When nickel(II) orthosilicate (Ni₂SiO₄) (space group No. 227) is calculated with r2SCAN+U, the net magnetic moment is 0.00 μB/formula unit.